DFT results

According to r²SCAN+rVV10, orthorhombic Sc2Se3 (001) on tetragonal Zn3P2 (100) has a work of separation of 1.20 J/m², a shortest distance across of 2.44 Å and an interface dipole of -0.44 eV.

At the HSE level, intermetallic Lu3HfPd4 (Cm) (+1.6% [001] uniaxial strain) shows a lowest optical phonon at the zone centre (negative if imaginary) of 35.90 cm⁻¹.

According to r²SCAN with HSE06 band edges, Cl on O's site in Mg5ZnO6 (C2/m) (site 8j at 0.25 0.17 0.25, in the growth that favours it most) has a formation energy with Fermi level in mid gap of 2.78 eV.

At the r²SCAN+rVV10 level, the potassium sodium vanadium selenide KNaVSe3 (C2/c) shows a mean spins with what they induce (V) of 1 μB.

According to GGA-PBEsol, GaAgSe2O8 (C2/m) (-3% equibiaxial strain in (001)) (remark: without LO-TO splitting) has a top optical phonon of 924 cm⁻¹.

At the r²SCAN+U level, Ba2CuTi2F14 (C2/c) shows a quadrupole coupling size (Cu) of 88.7 MHz, a highest NQR line (Cu) of 48.8 MHz, a field gradient Vzz (Ti) of 3.17 ×10²¹ V/m², a field gradient's asymmetry (Ti) of 0.77, a quadrupole coupling size (Ti) of 19.0 MHz and a highest NQR line (Ti) of 3.81 MHz.

At the HSE06 + spin-orbit coupling level, electron transport in ordered Ba0.5Sr0.5AgAs (P-3m1) shows a highest power factor over relaxation time (300 K) of 21 ×10¹⁰ W/(m K² s), a highest power factor over relaxation time (600 K) of 45 ×10¹⁰ W/(m K² s) and a highest power factor over relaxation time (900 K) of 70 ×10¹⁰ W/(m K² s).

At the r²SCAN level, intermetallic NbMnCoPt (Pmmm) shows an interband ε2 (3 eV) of 26 and an interband ε2 (5 eV) of 8.2.

According to r²SCAN, intermetallic Zr4Co2In4Sn (P2/m) has a resistivity times mean free path along worst axis of 72.8 ×10⁻¹⁶ Ω m².

At the r²SCAN level, the cadmium scandium oxide Cd2Sc2O5 (Imma) shows a net moment of 0.0 μB per atom.

According to HSE, Nb3Cs4Si4O17 (C2/m) has a theoretical band gap of 0.8 eV.

At the HSE level, the lanthanum molybdenum oxide LaMoO4 (I41/a) shows a theoretical band gap of 1.6 eV.

At the r²SCAN+rVV10 level, the potassium indium tin sulfide K3In3SnS8 (R-3m) shows an energy above hull of 6 meV/atom, a cohesive energy of 3.63 eV/atom, a density of 3.73 g/cm³ and a formation energy with spin-orbit coupling of -1.040 eV/atom.

According to r²SCAN, the vanadium iron aluminum carbide VFeAlC (P-3m1) has a mean Bader basin volume (V) of 10.0 Å³, a mean Bader basin volume (Fe) of 11.9 Å³, a mean Bader basin volume (Al) of 13.6 Å³ and a mean Bader basin volume (C) of 9.3 Å³.

At the r²SCAN level, La2MgZn4Al3 (P-4m2) shows a shear modulus of 47.2 GPa, a Young's modulus of 116 GPa, a Poisson ratio of 0.23, a density of 5.19 g/cm³, a hydrostatic bulk modulus of 70.2 GPa and a universal anisotropy index of 0.20.

At the r²SCAN+rVV10 level, C3H10CuO8 (P-1) shows an effective density of valence states at 300 K of 5.1e+20 per cm³, a distance to the next valence band of its spin of 0.22 eV and a distance to the valence top of the other spin of 0.28 eV.

According to r²SCAN+D3(BJ), the neutral Cl vacancy (V_Cl) (2-fold site) in cesium silver chloride Cs2AgCl7 (C2/m) (30-atom supercell) has a net spin moment of the cell of 1 μB and a largest spin moment on one atom of 0.266 μB.

At the r²SCAN level, Sr2Pt3Zn4In (P-4m2) shows a plasma frequency of 4.54 eV, a rms Fermi velocity of 6.58 ×10⁵ m/s, a resistivity times mean free path of 16.6 ×10⁻¹⁶ Ω m², a lowest plasma frequency of 3.37 eV, a highest plasma frequency of 5.02 eV and a resistivity times mean free path along best axis of 13.5 ×10⁻¹⁶ Ω m².

At the r²SCAN level, intermetallic Ta2NiAl (P4mm) shows an interband ε2 (3 eV) of 15 and an interband ε2 (5 eV) of 13.

According to r²SCAN, intermetallic YSc3Fe (Pm-3m) has a magnetisation of 0.023 T and a spin polarisation at Fermi level of 6 %.

According to MVS, GaAl4NAs4 (I-4) (remark: doubtful) has a mean electron mass of 0.31 electron masses.

At the r²SCAN level, the silver fluoride Ag4F3 (Amm2) shows an absorption of a small sphere in water (400 to 700 nm) of 18 μm²/μm³ and an absorption of a small sphere in water (700 to 1350 nm) of 18 μm²/μm³.

According to r²SCAN + spin-orbit coupling, Bi2Se2S (R3m) (remark: The undoped crystal's own electrons and holes change the coefficient by 10 μV/K or more up to 10¹⁸ per cm³ at 300 K, up to 10¹⁹ at 600 K and up to 10²⁰ at 900 K, and the second set's often at heavier doping and lower temperature too. Those values, of which some even have their sign reversed, hang on the gap, and on giving electrons and holes the same relaxation time. r2SCAN usually makes a gap too narrow. HSE06 gives these bands a gap of 0.38 eV) has a undoped Seebeck coefficient (a, 300 K) of -201 μV/K, a undoped Seebeck coefficient (a, 600 K) of -132 μV/K, a undoped Seebeck coefficient (a, 900 K) of -99 μV/K, a undoped Seebeck coefficient (c, 600 K) of 144 μV/K and a undoped Seebeck coefficient (c, 900 K) of 261 μV/K.

According to r²SCAN, the neutral O vacancy (V_O) in strontium niobium oxide SrNb4O11 (P6322) (Wyckoff 4f, x = 1/3, y = 2/3, z = 0.03, oxygen-rich growth) has a defect formation energy of 4.4 eV.